DFT results

compound & space group & functional & result \\
\hline
Ta3Ni2 & I4/mmm & EAM (force field) & unit cell volume 150.6 Å³; number of formula units Z 2; volume per atom 15.06 Å³ \\
AcNBr & C2/m & r²SCAN+rVV10 & unit cell volume (12 atoms) 305.9 Å³ \\